Simulation summary

## trigonal TiSSe [P3m1, no. 156]
LDA results
computed energy band gap: 0.00 eV